First-principles data

Mn7Co (Im-3m); r2SCAN; free-carrier plasma energy without interband screening: 4.24 eV; energy of the lowest plasmon mode: 15.31 eV; total solar absorptance of an opaque surface: 48 %; visible light transmission (VLT) through a 10 nm film: 33 %; mean ε2 over 800–2500 nm (interband only, no Drude term): 23
Ti8IrPd3 (P4/mmm); r2SCAN; free-carrier plasma energy without interband screening: 3.95 eV; smallest principal value of unscreened ħω_p: 2.62 eV; energy of the lowest plasmon mode: 11.22 eV; plasmonic quality factor −ε1/ε2 at 633 nm: 0.05; total solar absorptance of an opaque surface: 40 %; visible light transmission (VLT) through a 10 nm film: 17 %
NiPdCuGa (F-43m); r2SCAN; free-carrier plasma energy without interband screening: 6.59 eV; energy of the lowest plasmon mode: 14.12 eV; plasmonic quality factor −ε1/ε2 at 633 nm: 0.25; total solar absorptance of an opaque surface: 35 %; visible light transmission (VLT) through a 10 nm film: 30 %; mean ε2 over 800–2500 nm (interband only, no Drude term): 19
Ta3RuN (Cmcm); r2SCAN; free-carrier plasma energy without interband screening: 3.77 eV; smallest principal value of unscreened ħω_p: 2.95 eV; energy of the lowest plasmon mode: 15.29 eV; total solar absorptance of an opaque surface: 41 %; visible light transmission (VLT) through a 10 nm film: 18 %; spectral width of the hyperbolic regime: 0.00 eV
ScTaAl2 (Pmmm); r2SCAN; free-carrier plasma energy without interband screening: 4.13 eV; smallest principal value of unscreened ħω_p: 3.99 eV; energy of the lowest plasmon mode: 16.67 eV; total solar absorptance of an opaque surface: 43 %; visible light transmission (VLT) through a 10 nm film: 26 %; spectral width of the hyperbolic regime: 0.00 eV
La3Rh7Zn2 (R-3m); r2SCAN; free-carrier plasma energy without interband screening: 2.05 eV; smallest principal value of unscreened ħω_p: 1.34 eV; energy of the lowest plasmon mode: 10.80 eV; plasmonic quality factor −ε1/ε2 at 633 nm: 0.18; total solar absorptance of an opaque surface: 37 %; visible light transmission (VLT) through a 10 nm film: 19 %
Mg7Pd2In2 (Immm); r2SCAN; free-carrier plasma energy without interband screening: 6.17 eV; smallest principal value of unscreened ħω_p: 5.74 eV; energy of the lowest plasmon mode: 11.84 eV; plasmonic quality factor −ε1/ε2 at 633 nm: 0.26; total solar absorptance of an opaque surface: 27 %; visible light transmission (VLT) through a 10 nm film: 16 %
La2Ni4PdSi3 (P-4m2); r2SCAN; free-carrier plasma energy without interband screening: 4.07 eV; smallest principal value of unscreened ħω_p: 2.35 eV; energy of the lowest plasmon mode: 14.54 eV; plasmonic quality factor −ε1/ε2 at 633 nm: 0.24; total solar absorptance of an opaque surface: 42 %; visible light transmission (VLT) through a 10 nm film: 31 %
Ti4MnRh (P4/mmm); r2SCAN; free-carrier plasma energy without interband screening: 3.58 eV; smallest principal value of unscreened ħω_p: 1.43 eV; energy of the lowest plasmon mode: 9.78 eV; total solar absorptance of an opaque surface: 40 %; visible light transmission (VLT) through a 10 nm film: 19 %; spectral width of the hyperbolic regime: 0.00 eV
La2MgZn4In3 (P-4m2); r2SCAN; free-carrier plasma energy without interband screening: 4.40 eV; smallest principal value of unscreened ħω_p: 3.55 eV; energy of the lowest plasmon mode: 12.02 eV; plasmonic quality factor −ε1/ε2 at 633 nm: 0.03; total solar absorptance of an opaque surface: 41 %; visible light transmission (VLT) through a 10 nm film: 21 %
NiZnSb2 (P-3m1); r2SCAN; free-carrier plasma energy without interband screening: 4.99 eV; smallest principal value of unscreened ħω_p: 4.51 eV; energy of the lowest plasmon mode: 15.55 eV; plasmonic quality factor −ε1/ε2 at 633 nm: 0.65; total solar absorptance of an opaque surface: 34 %; visible light transmission (VLT) through a 10 nm film: 23 %
TbCu2Si2 (I4/mmm); r2SCAN; free-carrier plasma energy without interband screening: 5.16 eV; energy of the lowest plasmon mode: 16.79 eV; plasmonic quality factor −ε1/ε2 at 633 nm: 0.02; total solar absorptance of an opaque surface: 46 %; visible light transmission (VLT) through a 10 nm film: 28 %; spectral width of the hyperbolic regime: 0.00 eV
LaAu5Ga3 (Cmcm); r2SCAN; free-carrier plasma energy without interband screening: 4.01 eV; smallest principal value of unscreened ħω_p: 3.41 eV; energy of the lowest plasmon mode: 11.35 eV; plasmonic quality factor −ε1/ε2 at 633 nm: 0.44; total solar absorptance of an opaque surface: 35 %; visible light transmission (VLT) through a 10 nm film: 25 %
Sc3Zr3IrTe2 (P-62m); r2SCAN; free-carrier plasma energy without interband screening: 2.89 eV; smallest principal value of unscreened ħω_p: 1.76 eV; energy of the lowest plasmon mode: 16.32 eV; plasmonic quality factor −ε1/ε2 at 633 nm: 0.05; total solar absorptance of an opaque surface: 45 %; visible light transmission (VLT) through a 10 nm film: 30 %
SmAuGe (P63mc); r2SCAN; free-carrier plasma energy without interband screening: 1.64 eV; smallest principal value of unscreened ħω_p: 1.20 eV; energy of the lowest plasmon mode: 14.06 eV; plasmonic quality factor −ε1/ε2 at 633 nm: 0.21; total solar absorptance of an opaque surface: 44 %; visible light transmission (VLT) through a 10 nm film: 20 %
CeNi5 (P6/mmm); r2SCAN; free-carrier plasma energy without interband screening: 3.46 eV; smallest principal value of unscreened ħω_p: 3.13 eV; energy of the lowest plasmon mode: 8.88 eV; plasmonic quality factor −ε1/ε2 at 633 nm: 0.27; total solar absorptance of an opaque surface: 34 %; visible light transmission (VLT) through a 10 nm film: 18 %
Ba3Pd2In3 (Cmcm); r2SCAN; free-carrier plasma energy without interband screening: 2.77 eV; smallest principal value of unscreened ħω_p: 1.78 eV; energy of the lowest plasmon mode: 9.26 eV; plasmonic quality factor −ε1/ε2 at 633 nm: 0.37; total solar absorptance of an opaque surface: 43 %; visible light transmission (VLT) through a 10 nm film: 39 %
CaNiZnSi2 (I-4m2); r2SCAN; free-carrier plasma energy without interband screening: 4.91 eV; smallest principal value of unscreened ħω_p: 4.80 eV; energy of the lowest plasmon mode: 15.73 eV; total solar absorptance of an opaque surface: 48 %; visible light transmission (VLT) through a 10 nm film: 35 %; spectral width of the hyperbolic regime: 0.00 eV
heazlewoodite (Ni3S2); r2SCAN; free-carrier plasma energy without interband screening: 3.18 eV; energy of the lowest plasmon mode: 22.29 eV; plasmonic quality factor −ε1/ε2 at 633 nm: 0.58; total solar absorptance of an opaque surface: 38 %; visible light transmission (VLT) through a 10 nm film: 30 %; spectral width of the hyperbolic regime: 0.00 eV
ZrTi (Amm2); r2SCAN; free-carrier plasma energy without interband screening: 2.38 eV; smallest principal value of unscreened ħω_p: 2.12 eV; energy of the lowest plasmon mode: 9.49 eV; plasmonic quality factor −ε1/ε2 at 633 nm: 0.09; total solar absorptance of an opaque surface: 37 %; visible light transmission (VLT) through a 10 nm film: 17 %
AuSn5 (Cmmm); r2SCAN; free-carrier plasma energy without interband screening: 8.40 eV; smallest principal value of unscreened ħω_p: 7.14 eV; energy of the lowest plasmon mode: 12.93 eV; plasmonic quality factor −ε1/ε2 at 633 nm: 1.3; total solar absorptance of an opaque surface: 15 %; visible light transmission (VLT) through a 10 nm film: 12 %
Mg3PdAu4 (P4/mmm); r2SCAN; free-carrier plasma energy without interband screening: 7.09 eV; smallest principal value of unscreened ħω_p: 6.55 eV; plasmonic quality factor −ε1/ε2 at 633 nm: 1.4; total solar absorptance of an opaque surface: 21 %; visible light transmission (VLT) through a 10 nm film: 32 %; spectral width of the hyperbolic regime: 0.00 eV
HoNi4P2 (P42/mnm); r2SCAN; free-carrier plasma energy without interband screening: 2.83 eV; smallest principal value of unscreened ħω_p: 2.61 eV; energy of the lowest plasmon mode: 19.19 eV; plasmonic quality factor −ε1/ε2 at 633 nm: 0.24; total solar absorptance of an opaque surface: 43 %; visible light transmission (VLT) through a 10 nm film: 36 %
SrPt3As (P4mm); r2SCAN; free-carrier plasma energy without interband screening: 4.67 eV; smallest principal value of unscreened ħω_p: 4.12 eV; energy of the lowest plasmon mode: 13.95 eV; plasmonic quality factor −ε1/ε2 at 633 nm: 0.33; total solar absorptance of an opaque surface: 39 %; visible light transmission (VLT) through a 10 nm film: 26 %